Computed values

Calculations on tetragonal GaAl4As5 (space group No. 119) with GFN1-xTB (tight binding) yield a unit-cell volume of 442.7 Å³ and a number of formula units Z of 2. Calculations on monoclinic Rb4HClBr2 (space group No. 10) with r2SCAN-L yield a unit-cell volume of 288.4 Å³ and a number of formula units Z of 1. Calculations on cubic Ca3Ni4Si4 (space group No. 217) with DFT (r2SCAN) yield a cell volume (Z = 2) of 365.6 Å³. Calculations on Cs3Bi2Br9 perovskite with vdW-DF2 yield a volume of the unit cell (14 atoms) of 585.6 Å³. Calculations on tetragonal Nb5Te4 (space group No. 87) with DFT (r2SCAN) yield a unit cell volume of 399.4 Å³ and a number of atoms in the cell of 18. Calculations on rhombohedral Y(OH)3 (space group No. 161) with DFT (PBE) yield a unit cell volume (hexagonal axes) of 482.2 Å³, a number of atoms in the cell of 42 and a volume per atom of 11.48 Å³. Calculations on rhombohedral MgAlPSe (space group No. 160) with hybrid DFT (HSE06) yield a unit cell volume (hexagonal axes) of 277.2 Å³, a number of atoms in the cell of 12 and a volume per atom of 23.10 Å³. Calculations on Cu2CdGeSeSTe2 (space group Cm) with DFT (r2SCAN) yield a unit cell volume of 397.9 Å³ and a number of atoms in the cell of 16. With HSE12s, we obtain for rhombohedral TaMo6 (space group No. 166) a unit cell volume (hexagonal axes) of 328.8 Å³ and a number of atoms in the cell of 21. With r2SCANh, we obtain for orthorhombic Ti3O3F6·H2O (space group No. 35) a cell volume of 369.3 Å³, a number of atoms in the cell of 30 and a volume per atom of 12.31 Å³. Calculations on orthorhombic GaVO4 (space group No. 63) with r2SCAN+D3(BJ) yield a cell volume (Z = 4) of 271.8 Å³. With DFT (r2SCAN), we obtain for hexagonal RuV26N27 (space group No. 187) a volume of the unit cell of 460.6 Å³, a number of atoms in the cell of 54 and a volume per atom of 8.530 Å³. With TM, we obtain for cubic ScSb (space group No. 198) a unit cell volume (Z = 4) of 183.1 Å³ and a volume per atom of 22.88 Å³. Calculations on monoclinic CdPbC4N4S4 (space group No. 5) with SevenNet-l3i5 (machine-learned potential) yield a cell volume (Z = 2) of 638.7 Å³ and a volume per atom of 22.81 Å³. With r2SCAN+rVV10, we obtain for monoclinic Sn2OS3 (space group No. 12) a unit cell volume (Z = 8) of 949.0 Å³. With HSE06+D3, we obtain for rhombohedral Na2PdCl6 (space group No. 148) a unit cell volume (hexagonal axes, 27 atoms) of 640.6 Å³. Calculations on monoclinic Ni2Cu3 (space group No. 12) with DFT (r2SCAN) yield a cell volume V (Z = 2) of 110.0 Å³. With DFT (LDA), we obtain for Sn2SeS (space group P4/mmm) a unit cell volume of 97.22 Å³ and a number of formula units Z of 1. Calculations on tetragonal SmZrSn (space group No. 139) with DFT (r2SCAN) yield a cell volume of 327.5 Å³ and a number of atoms in the cell of 12. Calculations on CaMgIn (space group P4/nmm) with DFT (PBEsol) yield a volume of the unit cell of 163.0 Å³ and a number of formula units Z of 2. With PET-OMAD-S+D3(BJ) (machine-learned potential), we obtain for In2GaAl2As5 (space group R3m) a unit cell volume (hexagonal axes) of 726.0 Å³ and a number of atoms in the cell of 30. Calculations on monoclinic Bi7O5F11 (space group No. 5) with r2SCAN+rVV10 yield a cell volume of 669.8 Å³ and a number of atoms in the cell of 46. Calculations on cubic Ni (space group No. 227) with DFT (LDA) (remark: doubtful) yield a unit cell volume (24 atoms) of 252.9 Å³. With DFT (r2SCAN), we obtain for trigonal Al2As3F15 (space group No. 157) a cell volume of 352.8 Å³ and a number of formula units Z of 1.